DFT results

Q: What does rigid-ion Morse (force field) give for ordered Mg0.4Zn0.6O [#44]?
A: The unit-cell volume (20 atoms) is 236.7 Å³.

Task: estimate the r²SCAN+U result for Ca2Cr5O10 [P-1].
Answer: unit cell volume 202.5 Å³ and number of formula units Z 1

Q: What does MACE-MPA-0 (machine-learned potential) give for Te (tellurium) [#221]?
A: The conventional cell volume (1 atom) is 32.62 Å³.

Q: What does r²SCAN give for MgCa4Te2S3 [#44]?
A: The cell volume V is 516.0 Å³ and the number of atoms in the cell is 20.

Q: What does PBE give for InN [F-43m]?
A: The volume of the unit cell (8 atoms) is 127.9 Å³.

Task: estimate the MACE-MPA-0 (machine-learned potential) result for ZrTa2W3 [P2/m].
Answer: unit cell volume (Z = 1) 105.3 Å³

Task: estimate the BEEF-vdW result for ZrSn2S5Se [P3m1] (remark: doubtful: it relaxed to a cell whose proportions differ from the given one's by over 8%).
Answer: cell volume 232.0 Å³ and number of atoms in the cell 9

Task: estimate the PET-OMat-S (machine-learned potential) result for Mg4PbP2As2 [P4/mmm].
Answer: cell volume V (Z = 1) 229.3 Å³

Q: What does r²SCAN give for Nb2Ta2SnTi3Al4O24 [#6]?
A: The conventional cell volume (Z = 1) is 377.3 Å³.

Q: What does PBE give for SnZnSr [#194]?
A: The unit cell volume (6 atoms) is 172.3 Å³.

Task: estimate the r²SCAN+rVV10 result for In5Pr12As9 [#157].
Answer: volume of the unit cell (26 atoms) 734.0 Å³

Task: estimate the Stillinger-Weber (force field) result for ordered CdS0.5Te0.5 [#156].
Answer: cell volume V (8 atoms) 233.0 Å³